According to DFT (r2SCAN), Ti4WNi3 in P4/mmm has a lowest optical phonon at the zone centre (negative if imaginary) of 66.86 cm⁻¹. At the DFT (r2SCAN) level, MgRhN in P42/mmc shows a density of states within about 0.4 eV of the Fermi level of 0.350 states/eV per atom. According to r2SCAN+rVV10, Ag2InSbO6 in C2/c has an energy of formation of -1.1 eV/atom. At the r2SCAN+rVV10 level, KGdMgSe3 in Cmcm shows an electrons per atom (filled shells, K 3p) of 6.0, a band centre from the valence band top (filled shells, K 3p) of -13.12 eV, an electrons per atom (filled shells, Gd 5d) of 1.9, an electrons per atom (filled shells, Gd 4f) of 7.1, a band centre from the valence band top (filled shells, Gd 4f) of -4.28 eV and an electrons per atom (filled shells, Se 4p) of 5.0. According to MACE-MPA-0 (machine-learned potential), ScHf3C2S2 in P3m1 has an elastic constant C44 of 102.7 GPa, a Poisson's ratio (Hill average) of 0.224, a longitudinal speed of sound in a polycrystal of 5.774 km/s, a transverse speed of sound in a polycrystal of 3.442 km/s and an elastic Debye temperature of 460.3 K. According to TASK, ZrNiAs in Cmcm (ε_biax = -1.6% in the (001) plane) has a density of states within about 0.2 eV of the Fermi level of 0.558 states/eV per atom. According to DFT (r2SCAN), Ca3Ce2TiAs6 in C2/m has a band centre from the valence band top (filled shells, As 4s) of -9.77 eV, an electrons per atom (filled shells, As 4p) of 4.1 and a band centre from the valence band top (filled shells, As 4p) of -1.71 eV. According to HSE06+SOC, AlxGa1−xN (x = 0.75)/AlxGa1−xN (x = 0.875) (substrate: AlN(10−10)) (remark: this method failed a lab check: barrier for holes) has a hole barrier from the first layer into the second of 0.120 eV. According to hybrid DFT (HSE06), the (001) surface of SrAl2O4 in P21 (ending in Sr over O, from the bulk band edges) has a surface ionization energy of 6.1 eV. At the r2SCAN+U level, CoCr2TiO6 in R3 shows a site moments (Co) of -2.53 μB. According to DD-RSH-CAM, Ge incorporated on the Nb sublattice (Ge_Nb) in B-niobium(V) oxide has a transition level below conduction band (0/-1) of 2.54 eV. At the r2SCAN+rVV10 level, Ta2CTe2 in R-3m shows a field gradient's asymmetry (Te) of 0.00. According to DFT (r2SCAN), TiMoAl6 in P4/mmm has a states at the Fermi level per eV per atom of its element (Ti 3d) of 0.83, a states at the Fermi level per eV per atom of its element (Mo 4d) of 0.35 and a states at the Fermi level per eV per atom of its element (Al 3p) of 0.083. At the r2SCAN with HSE06 band edges level, a F monovacancy (V_F) in gallium trifluoride in R-3c shows a zero phonon line (hole capture at charge -1) of 5.73 eV, a relaxation energy (hole capture at charge -1) of 2.57 eV, a mean phonon energy (hole capture at charge -1) of 42 meV, a lower bound on the Huang Rhys factor (hole capture at charge -1) of 60.5, a classical barrier to nonradiative capture (hole capture at charge -1) of 0.98 eV and an emission peak if radiative (hole capture at charge -1) of 3.17 eV. At the PET-OMat-S (machine-learned potential) level, Ba2SnTe3 in P-3m1 shows an elastic constant C44 of 26.78 GPa, a Poisson's ratio (Hill average) of 0.267, a longitudinal speed of sound in a polycrystal of 3.203 km/s, a transverse speed of sound in a polycrystal of 1.805 km/s and an elastic Debye temperature of 173.8 K. According to mBJ, Be4CdS5 in I-4m2 (remark: doubtful) has a hole mass (harmonic mean over directions) of 0.881 m_e. At the DFT (r2SCAN) level, the (100) face of ErPtAl in Pnma (top layer Er, then Al) shows a surface energy of 1.5 J/m2. At the DFT (r2SCAN) level, NbAl5 in Amm2 shows a theoretical band gap of 0.0 eV. At the DFT (r2SCAN) level, ZrNi6Ga in P4/mmm shows a field gradient Vzz (Zr) of 1.56 ×10²¹ V/m², a field gradient's asymmetry (Zr) of 0.00, a quadrupole coupling size (Zr) of 6.65 MHz, a highest NQR line (Zr) of 1.99 MHz, a field gradient Vzz (Ga) of -0.50 ×10²¹ V/m² and a field gradient's asymmetry (Ga) of 0.00. At the r2SCAN+rVV10 level, Ca3InSb3 in Pnma shows an energy above hull of 0.0 meV/atom, a cohesive energy of 3.53 eV/atom, a density of 4.67 g/cm³ and a formation energy with spin-orbit coupling of -1.004 eV/atom. At the r2SCAN+U level, Ba3Nb2MoO9 in P-3m1 (at 600 K) (remark: metallic, and in good metals electrons carry most of the heat; the lattice part leaves out scattering by electrons, so may be too high) shows a lattice thermal conductivity (a) of 4.1 W/(m K), a lattice thermal conductivity (b) of 4.1 W/(m K) and a lattice thermal conductivity (c) of 4.2 W/(m K). At the hybrid DFT (HSE06) level, ScBr2Cl in C2/m shows a theoretical least direct gap of 4.14 eV and a theoretical band gap with spin-orbit coupling of 4.10 eV. According to DFT (r2SCAN), Rb2K3IrO6 in C2/m has an energy above hull of 13 meV/atom, a cohesive energy of 3.66 eV/atom, a density of 4.47 g/cm³, a formation energy with spin-orbit coupling of -1.323 eV/atom and a cohesive energy with spin-orbit coupling of 3.61 eV/atom. According to DFT (r2SCAN), CoNiRh4Ga2 in P4/mmm has a plasma frequency of 4.16 eV, a rms Fermi velocity of 5.25 ×10⁵ m/s, a resistivity times mean free path of 24.1 ×10⁻¹⁶ Ω m², a lowest plasma frequency of 4.09 eV, a highest plasma frequency of 4.19 eV and a resistivity times mean free path along best axis of 23.0 ×10⁻¹⁶ Ω m².